Simulation summary

compound & symmetry & functional & remark & magnetic moment [μB/formula unit] \\
\hline
Ca3IrSn3 & C2/m & DFT (r2SCAN) & - & 0.00 \\
monoclinic sodium uranium tin selenide (Na$_2$USnSe$_4$) & P2/m & r²SCAN+rVV10 & - & 0.00 \\
orthorhombic niobium tin vanadium sulfide (Nb$_2$SnVS$_8$) & Pmm2 & r²SCAN+D3(BJ) & doubtful; another spin order may be lower & 2.51 \\
Ca2CoSbO6 & P21/m & r²SCAN+U & - & 0.00 \\